First-principles data

crystal  space group  system  theory  remark  magnetic moment per atom [μ_B/atom]
ZnCoFe  P63/mmc  in the unit cell of FeCoSi  PBEsol  -  1.06
Y3Sc3IrTe2  P-62m  -  r2SCAN  -  0.13
Ni2Fe7  P-3m1  -  r2SCAN  -  2.37
C6H4P4N2F8  P-1  -  r²SCAN+D4  -  0.00
YAgSn2  P4/mmm  -  r2SCAN  -  0.00
Na2GaPuBr6  R3  -  r²SCAN+U  -  0.50
Np2K2O7  Imma  -  r²SCAN+U  -  0.00
Sc4As3  Pnma  -  r²SCAN+rVV10  the magnetic order is undecided  0.19
VNi5As  P4/mmm  -  r2SCAN  -  0.19
Hg3K2S4  Pbcn  -  r²SCAN+rVV10  -  0.00
CoNi2Cd  P4/mmm  -  PBEsol  -  0.66
body-centered cubic V  -  -  HSE06+D3  -  0.66
GaVTa  Imma  -  r2SCAN  -  0.00
BaLa2S4  I-42d  -  HSE06  -  0.00
Cu7RhNi4  P-1  -  r2SCAN  -  0.00
hexagonal InGaO3  P63/mmc  -  HSE06+D3  -  0.00
CrLiRb2I6  P-3m1  -  r²SCAN0  -  0.30
CoMn2O6  C2/m  -  r2SCAN  not the ground state  0.78
TiBi2K3Te6  C2/m  -  r²SCAN+rVV10  -  0.08
rhombohedral Bi2Te3  R-3m  -  optB86b-vdW  -  0.00
L12 IrMn3  -  -  rVV10  -  0.33
In3LuO6  R3  -  r2SCAN  -  0.00
NaSr5Mn6O18  P63  -  r2SCAN  -  0.00
Sc2YO4  Cmcm  -  r2SCAN  -  0.00